{"formula": "La2Rh4SbAs3", "sg": "P-4m2", "case": "121Sb Mössbauer spectrum", "xc": "r²SCAN", "Sb Mössbauer isomer shift with respect to InSb [mm/s]": 1.00, "Sb Mössbauer quadrupole coupling constant e²qQ [mm/s]": 7.63, "EFG V_zz (Sb) [×10²¹ V/m²]": -17.4, "EFG asymmetry parameter η at the Sb site": 0.00}